Computed values

DFT (r2SCAN) run on ZrCoNiAl in F-43m finished: reflectivity at 450 nm = 39 %, reflectivity at 550 nm = 53 %, reflectivity at 633 nm = 58 %, reflectivity at 650 nm = 57 %
DFT (LDA) run on SnSi3 in Pmmn finished: cell volume per atom = 22.8 Å^3/atom
r²SCAN+rVV10 with HSE06 band edges run on Bi1 Sb3 Se6 in #11, Se vacancy (VSe), at (0.59, 0.25, 0.91) on a 2e lattice site (remark: further charges may be stable) finished: ZPL position for hole capture by a center of charge 0 = 0.47 eV, E_rel (h⁺ capture at q = 0) = 0.32 eV, average phonon energy ⟨ħω⟩ for hole trapping at a defect of charge 0 = 12 meV, Huang–Rhys factor (lower bound) for hole capture in the 0 charge state = 25.9, classical activation energy for non-radiative capture of a hole by the defect with charge 0 = 0.02 eV
r²SCAN with HSE06 band edges run on Mg1 Se8 Zn7 in #216, Zn-on-Mg antisite (ZnMg), under the most favorable growth conditions for the defect (remark: Its formation energy is below zero at every Fermi level, so either the crystal takes up this defect in bulk, or a competing phase that would limit it isn't listed) finished: energy of defect formation with the Fermi level at the gap centre = -0.12 eV